The neutral point defect V_Mg in Ti₃Mg₂O₈ (space group P6₃mc, no. 186) (2b position, (x, y, z) = (1/3, 2/3, 0), Mg-rich chemical potential) was studied in DFT (r2SCAN), where its defect formation energy without geometry optimisation equals 10.05 eV and its change in total magnetization equals 2 μB.
The neutral point defect v_P in V₂CP MAX phase (μ_P at the P-rich limit) was studied in DFT (r2SCAN), where its defect formation energy without geometry optimisation equals 2.23 eV and its change in total magnetization equals 0.0 μB.
Within DFT (r2SCAN), the neutral point defect V_Gd in perovskite ScGdO₃ (μ_Gd at the Gd-rich limit) is found to have a defect formation energy without geometry optimisation of 15.04 eV and a change in total magnetization of 6 μB.
A neutral O vacancy in Sr2Ir3O8 (space group C2/m) (site 4i at 0.4 0 0.54, O-rich) was studied in DFT (r2SCAN), where its defect formation energy without geometry optimisation equals 3.55 eV and its change in total magnetization equals 0.0 μB.
Within DFT (r2SCAN), the neutral point defect V_O in Cu₂O (space group Cmcm, no. 63) (μ_O at the O-rich limit) is found to have a defect formation energy without geometry optimisation of 3.70 eV and a change in total magnetization of 0.0 μB.
The neutral point defect V_Zr in ordered Hf₀.₇₅Zr₀.₂₅O₂ (space group P1, no. 1) (μ_Zr at the Zr-rich limit) was studied in DFT (r2SCAN), where its defect formation energy without geometry optimisation equals 18.51 eV and its change in total magnetization equals 2 μB.
Within DFT (r2SCAN), the neutral point defect V_Li in ULi₆O₆ (space group R3̄m, no. 166) (μ_Li at the Li-rich limit) is found to have a defect formation energy without geometry optimisation of 5.11 eV and a change in total magnetization of 1 μB.
The neutral point defect V_Hf in Ni₁₂Hf₂P₇ (space group P6̄, no. 174) (Wyckoff 1d, x = 1/3, y = 2/3, z = 0.5, hafnium-rich growth) was studied in DFT (r2SCAN), where its defect formation energy without geometry optimisation equals 2.73 eV and its change in total magnetization equals 0.0 μB.
Within DFT (r2SCAN), the neutral point defect V_Co in CoScB₄ (space group Pbam, no. 55) (μ_Co at the Co-rich limit) is found to have a defect formation energy without geometry optimisation of 2.53 eV and a change in total magnetization of 0.0 μB.
The neutral point defect V_O in Ga₁₀PdSr₃O₂₀ (space group C2/m, no. 12) (Wyckoff position 4i (0.43, 0, 0.6), O-rich limit) was studied in DFT (r2SCAN), where its defect formation energy without geometry optimisation equals 4.01 eV and its change in total magnetization equals 0.0 μB.
Within DFT (r2SCAN), the neutral point defect V_In in ordered In₀.₁₂₅Ga₀.₈₇₅As (space group F4̄3m, no. 216) (μ_In at the In-rich limit) is found to have a defect formation energy without geometry optimisation of 3.92 eV.
The neutral point defect V_O in WGd₂O₆ (space group P2₁2₁2₁, no. 19) (under O-rich growth conditions, 4a site at x = 0.19, y = 0.64, z = 0.82) was studied in DFT (r2SCAN), where its defect formation energy without geometry optimisation equals 6.22 eV and its change in total magnetization equals 0.0 μB.